compound, space group, theory, unit cell volume (Z = 2) [Å³], volume per atom [Å³]
In2AuSb3, Imm2, PBE+rVV10L, 402.7, 33.56